- Al<sub>4</sub>Co<sub>5</sub>Fe (space group P4/mmm): DFT-r2SCAN cell volume V (Z = 1) 113.8 Å³, volume per atom 11.38 Å³
- Fe<sub>11</sub>SiY (space group Pmma): DFT-r2SCAN cell volume V 691.1 Å³, number of atoms in the cell 52
- CaHfV2O8 (space group I-4m2): DFT-PBEsol cell volume V 296.0 Å³, number of formula units Z 2, volume per atom 12.33 Å³
- PRb<sub>2</sub>Tl (space group Amm2): vdW-DF3-opt1 cell volume V 290.8 Å³, number of formula units Z 2
- Heusler AlPd<sub>2</sub>Zr: DFT-HSE06 cell volume V 265.3 Å³, number of formula units Z 4
- EuGa<sub>2</sub> (space group Fd-3m): DFT-PBE cell volume V 515.8 Å³, number of formula units Z 8, volume per atom 21.49 Å³
- LuGa2AlSe6 (space group R3): DFT-r2SCAN cell volume V (hexagonal axes, Z = 3) 686.7 Å³
- SnSr (space group Cmcm): r2SCAN+D3(BJ) cell volume V (Z = 4) 274.0 Å³, volume per atom 34.25 Å³
- LiO<sub>8</sub>V<sub>3</sub> (space group P2<sub>1</sub>/m): revPBE cell volume V 298.8 Å³, number of atoms in the cell 24, volume per atom 12.45 Å³
- NaGaTe2 (space group No. 122): PET-MAD-S 1.6+D3(BJ) (machine-learned potential) cell volume V 525.3 Å³, number of formula units Z 4
- Al<sub>3</sub>In<sub>5</sub>P<sub>8</sub> (space group C2/m): DFT-r2SCAN cell volume V 620.8 Å³, number of formula units Z 2
- BIn<sub>2</sub>LaPt<sub>2</sub> (space group P4/mmm): DFT-HSE06 cell volume V (6 atoms) 117.7 Å³
- Ga3AsSb2 (space group P3m1): DFT-PBEsol cell volume V (6 atoms) 159.6 Å³
- AlPt<sub>4</sub>Ti (space group Cmmm): r2SCAN+SOC cell volume V 180.2 Å³, number of atoms in the cell 12, volume per atom 15.01 Å³
- ReSTe (space group R3m): DFT (LDA) cell volume V (hexagonal axes, Z = 3) 179.4 Å³
- Mn<sub>2</sub>NbZr (space group I4/mmm): DFT-r2SCAN cell volume V (8 atoms) 138.9 Å³
- Br<sub>2</sub>H<sub>2</sub>Pt (space group Cmmm): rVV10 cell volume V (10 atoms) 182.8 Å³
- S<sub>3</sub>Sr (space group Aea2): DFT-PBEsol cell volume V (16 atoms) 382.6 Å³
- Ag<sub>2</sub>CaGe<sub>2</sub> (space group Fmmm): DFT-PBEsol cell volume V 397.6 Å³, number of atoms in the cell 20, volume per atom 19.88 Å³
- CaMnPb<sub>2</sub> (space group I4/mmm): PET-OMat-S (machine-learned potential) (remark: not the ground state) cell volume V 436.7 Å³, number of atoms in the cell 16
- GeSe<sub>2</sub> (space group P4<sub>2</sub>/nmc): PBE+D3 cell volume V (6 atoms) 158.0 Å³, volume per atom 26.33 Å³
- Ga<sub>4</sub>Ni<sub>4</sub>Sn (space group P4/nmm): DFT-r2SCAN cell volume V (Z = 2) 243.0 Å³
- LaO<sub>3</sub>Y (space group P3m1): DFT (LDA) cell volume V (5 atoms) 71.12 Å³, volume per atom 14.22 Å³
- AlBe<sub>3</sub>CuO<sub>5</sub> (space group R3m): DFT-PBEsol cell volume V (hexagonal axes) 240.3 Å³, number of atoms in the cell 30
- O<sub>5</sub>SSn<sub>2</sub> (space group P-42<sub>1</sub>c): SevenNet-0 (machine-learned potential) cell volume V 1156 Å³, number of formula units Z 8, volume per atom 18.06 Å³
- C<sub>5</sub>Ge<sub>4</sub>Sn (space group F222): DFT-PBE cell volume V (40 atoms) 522.8 Å³
- AuPdSn<sub>8</sub> (space group C222): DFT-PBEsol cell volume V (Z = 2) 481.9 Å³, volume per atom 24.09 Å³
- Ag<sub>5</sub>BrF<sub>4</sub> (space group R-3m): r2SCAN+rVV10 cell volume V (hexagonal axes, 30 atoms) 447.0 Å³
- ilmenite-type AsLiO<sub>3</sub>: DFT-r2SCAN cell volume V (hexagonal axes, Z = 6) 283.7 Å³
- Nb<sub>3</sub>Zr (space group P4/mmm): DFT-r2SCAN cell volume V (Z = 3) 231.7 Å³
- CdTe<sub>2</sub>Zn (space group I-42d): MACE-MPA-0 (machine-learned potential) cell volume V (16 atoms) 529.3 Å³
- Ba11(CN2)2N6 (space group P42/mnm): DFT-r2SCAN cell volume V 1087 Å³, number of formula units Z 2